First-principles data

* YPd5Al2 (space group I4/mmm): r²SCAN conventional cell volume 251.4 Å³, number of formula units Z 2
* PdAl2S4 (space group I4/m): r2SCAN+rVV10 conventional cell volume 283.1 Å³, number of formula units Z 2
* SrCu₂Se₂ (space group P3̄m1, trigonal): SevenNet-0 (machine-learned potential) conventional cell volume (Z = 1) 107.5 Å³
* Ta₂Au (space group I4/mcm, tetragonal): r²SCAN conventional cell volume (Z = 4) 218.1 Å³
* SrPbTi₂O₆ (space group Pmm2, orthorhombic): SevenNet-l3i5 (machine-learned potential) conventional cell volume (Z = 1) 139.8 Å³
* ScPbSe₃ (space group Cmc2₁, orthorhombic): rev-vdW-DF2 conventional cell volume 535.8 Å³, number of formula units Z 4, volume per atom 26.79 Å³
* RaCr₂O₆ (space group C2/m, monoclinic): r2SCAN+U conventional cell volume 278.6 Å³, number of atoms in the cell 18
* bcc iron (space group Im3̄m, cubic): PBEsol conventional cell volume 22.00 Å³, number of atoms in the cell 2
* LaB₇C (space group P6̄m2, hexagonal): PBEsol conventional cell volume 129.4 Å³, number of formula units Z 1
* NaBiTe2 (space group R-3m): r2SCAN+rVV10 conventional cell volume (hexagonal axes) 387.2 Å³, number of formula units Z 3
* Li₄BaZn (space group P6̄m2, hexagonal): r²SCAN conventional cell volume (6 atoms) 154.7 Å³
* Hf₃SnO₈ (space group P4̄3m, cubic): PBE conventional cell volume 134.7 Å³, number of atoms in the cell 12
* Be₂Si₃CN₄ (space group F222, orthorhombic): HSE06 conventional cell volume (Z = 12) 1039 Å³
* NaBeSb (space group P6₃/mmc, hexagonal): PET-MAD-S 1.6 (machine-learned potential) conventional cell volume (6 atoms) 138.8 Å³, volume per atom 23.14 Å³
* W5TiN6 (space group P3m1): AM05 conventional cell volume (Z = 1) 138.5 Å³, volume per atom 11.54 Å³
* Sr₆Au(CN₂)₂N₃ (space group P2₁2₁2, orthorhombic): r²SCAN conventional cell volume 567.7 Å³, number of formula units Z 2
* PbU₂O₄F₄ (space group C2/m, monoclinic): r2SCAN+rVV10 conventional cell volume 686.4 Å³, number of atoms in the cell 44
* In₃Ga₂AlAs₆ (space group P4̄m2, tetragonal): PBEsol conventional cell volume 303.8 Å³, number of formula units Z 1
* AuGaSeTe (space group R3m, rhombohedral): PBEsol conventional cell volume (hexagonal axes, Z = 3) 325.7 Å³
* CuAgGa₂S₃Te (space group Cm, monoclinic): MACE-MPA-0+D3(BJ) (machine-learned potential) conventional cell volume (Z = 2) 346.2 Å³
* Y₃In₅N₈ (space group Cmm2, orthorhombic): LDA conventional cell volume 411.4 Å³, number of formula units Z 2, volume per atom 12.86 Å³
* Au₃InGa₂C₃ (space group P6̄2m, hexagonal): PBEsol conventional cell volume (9 atoms) 142.6 Å³
* MgCdHgS₃ (space group Imm2, orthorhombic): r²SCAN conventional cell volume 295.7 Å³, number of atoms in the cell 12
* Ag2ZnSnSe2Te2 (space group C2): PBEsol conventional cell volume (16 atoms) 451.3 Å³
* CaRu₂GeP (space group I4mm, tetragonal): HISS+SOC conventional cell volume 166.3 Å³, number of atoms in the cell 10
* Cu₂Ga₂STe₃ (space group P1, triclinic): MACE-MPA-0 (machine-learned potential) conventional cell volume 207.0 Å³, number of atoms in the cell 8
* Rb₂Co₃S₄ (space group Fmmm, orthorhombic): WC conventional cell volume (Z = 4) 762.6 Å³
* Mg2Co3Ga5 (space group C2/c): r²SCAN conventional cell volume 580.0 Å³, number of formula units Z 4
* Ta2Ag2Al2C (space group R-3m): r²SCAN conventional cell volume (hexagonal axes) 324.9 Å³, number of formula units Z 3
* silver indium telluride (space group I4̄2d, tetragonal): rMS-RPBEl conventional cell volume (16 atoms) 549.1 Å³
* KLiZnO₂ (space group C2/m, monoclinic): r²SCAN conventional cell volume 254.2 Å³, number of formula units Z 4
* MgCdSi₂As₄ (space group I4̄, tetragonal): r2SCAN+rVV10 conventional cell volume 374.6 Å³, number of atoms in the cell 16